DFT results

Q: What does DFT (PBEsol) give for BaSrI3Cl (space group R3m, No. 160)?
A: The volume of the unit cell (hexagonal axes) is 724.7 Å³ and the number of atoms in the cell is 18.

Task: estimate the PET-OMat-S (machine-learned potential) result for SrZn2SnSi (space group I4mm, No. 107).
Answer: conventional cell volume 224.6 Å³, number of formula units Z 2 and volume per atom 22.46 Å³

Q: What does DFT (PBEsol) give for BaNiRhP2 (space group I-4m2, No. 119)?
A: The conventional cell volume (10 atoms) is 185.3 Å³.

Q: What does PET-MAD-S 1.6 (machine-learned potential) give for La4Ag8MgIn3 (space group Pm-3m, No. 221)?
A: The volume of the unit cell (16 atoms) is 374.3 Å³ and the volume per atom is 23.40 Å³.

Task: estimate the r2SCAN meta-GGA result for Ga3BN4 (space group P1, No. 1).
Answer: unit cell volume (8 atoms) 83.36 Å³ and volume per atom 10.42 Å³

Task: estimate the r²SCAN+rVV10 result for GeSi2O6 (space group Pnma, No. 62).
Answer: volume of the conventional unit cell (Z = 4) 302.0 Å³ and volume per atom 8.390 Å³

Q: What does DFT (PBE) give for LiSc2AuO4 (space group C2/m)?
A: The conventional cell volume is 217.6 Å³, the number of formula units Z is 2 and the volume per atom is 13.60 Å³.

Task: estimate the PET-OMat-S (machine-learned potential) result for Y2IrCo3 (space group R-3m).
Answer: cell volume (hexagonal axes, 18 atoms) 286.9 Å³ and volume per atom 15.94 Å³

Task: estimate the DFT (PBE) result for YTaSi2 (space group Pmc2_1, No. 26).
Answer: unit cell volume (Z = 2) 143.2 Å³

Task: estimate the DFT (PBEsol) result for gamma-manganese oxyhydroxide.
Answer: volume of the conventional unit cell (Z = 4) 129.9 Å³

Q: What does r²SCAN+rVV10 give for MgZrSnO4 (space group Pnma, No. 62)?
A: The conventional cell volume is 349.4 Å³, the number of formula units Z is 4 and the volume per atom is 12.48 Å³.

Q: What does MACE-MPA-0 (machine-learned potential) give for Ba8Zn3HgO12 (space group P1, No. 1)?
A: The volume of the conventional unit cell is 454.6 Å³ and the number of formula units Z is 1.